r2SCAN predicts that Ag2CdSiSe2S2 (C2) has a theoretical minimum direct band gap of 1.24 eV. HSE06 predicts that Li2CoSnO4 (P2/m) has a theoretical minimum direct band gap of 3.44 eV and a theoretical electronic band gap Eg with SOC included of 3.44 eV.